Task: estimate the HSE06 with spin–orbit coupling result for electrons as charge carriers in Bi$_2$Ba$_4$O (I4mm).
Answer: Seebeck coefficient (1e+18 cm⁻³ doping, 900 K) -127 μV K⁻¹, Seebeck coefficient (1e+19 cm⁻³ doping, 900 K) -277 μV K⁻¹ and Seebeck coefficient (1e+20 cm⁻³ doping, 900 K) -139 μV K⁻¹

Q: What does HSE06 with spin–orbit coupling give for electrons as charge carriers in Ba$_2$CaWO$_6$ (barium calcium tungsten oxide) (C2/m)?
A: The Seebeck coefficient (1e+18 cm⁻³ doping, 900 K) is -742 μV K⁻¹, the Seebeck coefficient (1e+19 cm⁻³ doping, 900 K) is -544 μV K⁻¹, the Seebeck coefficient (1e+20 cm⁻³ doping, 900 K) is -347 μV K⁻¹ and the Seebeck coefficient (1e+21 cm⁻³ doping, 900 K) is -162 μV K⁻¹.

Q: What does r²SCAN with spin–orbit coupling give for p-type carriers in WRh$_2$O$_6$ (P4$_2$/mnm) (remark: The undoped crystal's own electrons and holes change the coefficient by 10 μV/K or more up to 10²⁰ per cm³ at 300 K, up to 10²¹ at 600 K and up to 10²¹ at 900 K, and the second set's often at heavier doping and lower temperature too. Those values, of which some even have their sign reversed, hang on the gap, and on giving electrons and holes the same relaxation time. r2SCAN usually makes a gap too narrow. HSE06 gives these bands a gap of 1.21 eV)?
A: The Seebeck coefficient (1e+18 cm⁻³ doping, 900 K) is -69 μV K⁻¹, the Seebeck coefficient (1e+19 cm⁻³ doping, 900 K) is -67 μV K⁻¹, the Seebeck coefficient (1e+20 cm⁻³ doping, 900 K) is -48 μV K⁻¹ and the Seebeck coefficient (1e+21 cm⁻³ doping, 900 K) is 102 μV K⁻¹.

Q: What does HSE06 with spin–orbit coupling give for electrons in InAlP2 (P-4m2)?
A: The Seebeck coefficient (1e+18 cm⁻³ doping, 900 K) is -640 μV K⁻¹, the Seebeck coefficient (1e+19 cm⁻³ doping, 900 K) is -444 μV K⁻¹, the Seebeck coefficient (1e+20 cm⁻³ doping, 900 K) is -260 μV K⁻¹ and the Seebeck coefficient (1e+21 cm⁻³ doping, 900 K) is -115 μV K⁻¹.